[HSE12s] TiHfNbC3 (Imm2): conventional cell volume (Z = 2) = 133.5 Å³
[optB86b-vdW] tetragonal CaOsPtSi2 (#119): conventional cell volume = 169.5 Å³, number of formula units Z = 2